CoPd5 in Amm2 | HSE03 (remark: another spin order may be lower) | magnetic moment: 3.81 μB/formula unit
Be2CuCa2As3 in #156 | r2SCAN+rVV10 | net magnetic moment per formula unit: 0.00 μB
Ti2Hf in #191 | r2SCAN | total spin moment: 0.00 μB per formula unit
FeCrSrP2 in #119 | TPSS (remark: other calculations of this phase find no net moment) | net magnetic moment per formula unit: 3.01 μB
Ni3AuAl in P213 | PBE | total spin moment: 0.00 μB per formula unit
SnCu2Se2S in #9 | HSE06 | total magnetic moment: 0.00 μB/formula unit
IrMg2 in #139 | PBE | magnetic moment per formula unit: 0.00 μB
MnSrSi2O6 in #5 | r2SCAN+U | total spin moment per formula unit: 0.00 μB
Co2SrS2 in #139 | r2SCAN | net moment: 4.0 μB per formula unit
MnZn3Se4 in P-43m | v2-sregTM (remark: other calculations of this phase find no net moment) | magnetic moment: 5.00 μB per formula unit
SnRa2 in #225 | r2SCAN | magnetic moment: 0.00 μB per formula unit
Eu3MgSe2Te2 in R3m | PBEsol (remark: another spin order may be lower) | total magnetic moment: 20.96 μB per formula unit
AlPt2Li in #225 | r2SCAN | magnetic moment: 0.00 μB/formula unit
In2SbP in #122 | r2SCAN+rVV10 | net moment per formula unit: 0.00 μB
ScBr2 in P-3m1 | r2SCAN+D4 | net magnetic moment: 0.00 μB per formula unit
Ca3SbO in #221 | r2SCAN+rVV10 | total spin moment per formula unit: 0.00 μB